r²SCAN with HSE06 band edges run on SrAs2O6 (P-31m), C on O's site (remark: further charges may be stable) finished: number of unpaired electrons in the +4 charge state = 0.00, number of unpaired electrons in the +3 charge state = 1, number of unpaired electrons in the +2 charge state = 0.00, number of unpaired electrons in the +1 charge state = 1, number of unpaired electrons in the 0 charge state = 0.00
HSE12s run on Ti3IrO (Cmcm), (110) surface, 5.7 Å film finished: calculated electronic band gap = 0.0 eV
r2SCAN run on monoclinic Ba₅Ta₂O₉(O₂) (C2/c) finished: mean atomic volume = 16 Å3/atom
r2SCAN run on cubic silica (P2₁3) finished: electron DOS effective mass = 0.55 m_e, effective density of states at the conduction band edge at 300 K = 1e+19 cm⁻³, energy difference between the first and second conduction bands = 2.66 eV, hole effective mass = 3.5 m_e, density of states effective mass of holes = 16 m_e, effective density of states in the valence band at 300 K = 1.6e+21 cm⁻³